Calculated properties

- BaZnGa (#187): DFT-r2SCAN energy above the hull (EAH) 46 meV per atom, E<sub>coh</sub> 2.49 eV/atom, Fermi-level density of states 0.71 per eV per atom, band value of the electronic specific heat coefficient 5.01 mJ/(mol K²), ρ<sub>calc</sub> 5.26 g/cm^3
- SrCu<sub>3</sub>Pd<sub>4</sub>O<sub>12</sub> (#204): DFT-r2SCAN energy above the hull (EAH) 7 meV per atom, E<sub>coh</sub> 4.06 eV/atom, Fermi-level density of states 0.38 per eV per atom, band value of the electronic specific heat coefficient 17.6 mJ/(mol K²), ρ<sub>calc</sub> 7.05 g/cm^3